Calculations on Y₃C (Immm, #71) with rev-vdW-DF2 yield a softest optical mode frequency at q = 0 (negative if unstable) of 106.9 cm⁻¹.
Calculations on Zr4PdLi (P4/mmm) with HSE06 yield a softest optical mode frequency at q = 0 (negative if unstable) of 68.93 cm⁻¹.
Calculations on MgHg₂Zn₃Te₆ (P3m1, #156) (uniaxial ε_[0001] = -3.6%, ε_⊥ = 0) with PBEsol yield a softest optical mode frequency at q = 0 (negative if unstable) of 13.82 cm⁻¹.
Calculations on Ag₄Al₃ (Immm, #71) with PET-MAD-S 1.6 (machine-learned potential) yield a softest optical mode frequency at q = 0 (negative if unstable) of 47.13 cm⁻¹.
Calculations on Hf5Ga4 (P63/mcm) with PBEsol yield a softest optical mode frequency at q = 0 (negative if unstable) of 44.77 cm⁻¹.
Calculations on TiCr2SiC4 (P3m1) with SevenNet-0 (machine-learned potential) (remark: doubtful: it relaxed to a cell whose proportions differ from the given one's by over 8%) yield a softest optical mode frequency at q = 0 (negative if unstable) of 61.55 cm⁻¹.
With HSE06, we obtain for YTiO (P4/nmm) a softest optical mode frequency at q = 0 (negative if unstable) of 109.7 cm⁻¹.
Calculations on Sn₂TiSe₄Te₂ (C2/m, #12) (at 1.5 GPa) with rVV10 yield a softest optical mode frequency at q = 0 (negative if unstable) of -71.77 cm⁻¹.
With PBEsol, we obtain for ordered Mo₀.₇₅W₀.₂₅N (P-6m2, #187) (+1.6% strain applied along the [11-20] axis) a softest optical mode frequency at q = 0 (negative if unstable) of 120.5 cm⁻¹.
With LDA, we obtain for CaZrO₃ (R3c, #161) a softest optical mode frequency at q = 0 (negative if unstable) of 186.3 cm⁻¹.
With EAM (force field), we obtain for TaMo₅ (Cmmm, #65) ((001) plane strained biaxially by -1%) a softest optical mode frequency at q = 0 (negative if unstable) of 139.9 cm⁻¹.
With HSE06, we obtain for ZrB₁₂ (Fm-3m, #225) ((111) plane strained biaxially by +2.4%) a softest optical mode frequency at q = 0 (negative if unstable) of 181.6 cm⁻¹.
Calculations on In₂Si₂S₃O₃ (P1, #1) (+1% strain applied along the [001] axis) with r2SCAN yield a softest optical mode frequency at q = 0 (negative if unstable) of 62.71 cm⁻¹.
With PBEsol, we obtain for NaS (P-1, #2) a softest optical mode frequency at q = 0 (negative if unstable) of 108.6 cm⁻¹, an average electronic part of the relative permittivity of 3.985 and a long-wavelength refractive index n_∞ averaged over polarisation directions of 1.996.
Calculations on Ba₂TlInBr₅Cl (P1, #1) with MACE-MPA-0 (machine-learned potential) yield a softest optical mode frequency at q = 0 (negative if unstable) of 28.15 cm⁻¹.
With HSE06, we obtain for V₅Pt₃ (P-4m2, #115) a softest optical mode frequency at q = 0 (negative if unstable) of 86.28 cm⁻¹.
With r2SCAN, we obtain for ordered In₂S₂Te₀.₅Se₀.₅ (Imm2, #44) a softest optical mode frequency at q = 0 (negative if unstable) of 35.68 cm⁻¹, an average electronic part of the relative permittivity of 4.965 and a long-wavelength refractive index n_∞ averaged over polarisation directions of 2.228.
With PBEsol, we obtain for ScGe2NbO8 (I-4) a softest optical mode frequency at q = 0 (negative if unstable) of 141.8 cm⁻¹, an average electronic part of the relative permittivity of 5.538, an average κ_L at 300 K of 6.049 W m⁻¹ K⁻¹, a basal-plane (⊥ c) lattice thermal conductivity at T = 300 K of 6.854 W m⁻¹ K⁻¹, a κ_ph ∥ c at 300 K of 4.441 W m⁻¹ K⁻¹ and a directionally averaged lattice thermal conductivity at 300 K without isotope scattering of 6.088 W m⁻¹ K⁻¹.
With PET-OMat-S (machine-learned potential), we obtain for YPtGe₃ (I4mm, #107) a softest optical mode frequency at q = 0 (negative if unstable) of 46.99 cm⁻¹.
Calculations on Sc₂GaP (Cmcm, #63) ((001) plane strained biaxially by +1%, remaining dimensions unchanged) with PBEsol yield a softest optical mode frequency at q = 0 (negative if unstable) of 78.01 cm⁻¹.
Calculations on MgSnN₂ (I-42d, #122) with PBEsol yield a softest optical mode frequency at q = 0 (negative if unstable) of 161.9 cm⁻¹.
Calculations on TaV₅C₄ (P4/m, #83) with SevenNet-l3i5 (machine-learned potential) yield a softest optical mode frequency at q = 0 (negative if unstable) of 88.12 cm⁻¹.
Calculations on MgCd₂Te₃ (Cmc2₁, #36) (fixed MgHg₂Te₃ cell) with CAM-B3LYP yield a softest optical mode frequency at q = 0 (negative if unstable) of 37.40 cm⁻¹.
Calculations on CrPd₁₂Zn₃ (P4/mmm, #123) with PET-OMat-S (machine-learned potential) yield a softest optical mode frequency at q = 0 (negative if unstable) of 49.22 cm⁻¹.
Calculations on ordered Ta₀.₅Nb₀.₅Co₃Al₂ (I4/mmm, #139) with r2SCAN yield a softest optical mode frequency at q = 0 (negative if unstable) of 106.1 cm⁻¹.
With PBEsol, we obtain for Ni₄Ga₃Ge (P4/mmm, #123) a softest optical mode frequency at q = 0 (negative if unstable) of 66.59 cm⁻¹.
With PBEsol, we obtain for ScTiCu₄ZnAl (P4/mmm, #123) a softest optical mode frequency at q = 0 (negative if unstable) of 64.27 cm⁻¹, a phonon-induced electrical resistivity parallel to the basal plane at 300 K of 19.39 uOhm cm, a ρ_c (phonon-limited, 300 K) of 19.41 uOhm cm, a λ_e-ph of 0.267 and an electronic mean free path ℓ at 300 K of 8.293 nm.
With SevenNet-l3i5 (machine-learned potential), we obtain for CrB-type YGe a softest optical mode frequency at q = 0 (negative if unstable) of 63.91 cm⁻¹.
Calculations on Lu₅N₄ (R-3m, #166) (fixed Sc₅N₄ cell) with r2SCAN+D3(BJ) yield a softest optical mode frequency at q = 0 (negative if unstable) of 62.01 cm⁻¹.
Calculations on Ag₅Si (P-62m, #189) with HSE06 yield a softest optical mode frequency at q = 0 (negative if unstable) of 68.30 cm⁻¹.
With r2SCAN, we obtain for SrZrAs2O8 (C2/m) (at 8 GPa) a softest optical mode frequency at q = 0 (negative if unstable) of -66.17 cm⁻¹, an average electronic part of the relative permittivity of 3.350 and a long-wavelength refractive index n_∞ averaged over polarisation directions of 1.830.
Calculations on Y₄RuNi₃ (P4/mmm, #123) with PET-OMat-S (machine-learned potential) yield a softest optical mode frequency at q = 0 (negative if unstable) of 47.29 cm⁻¹.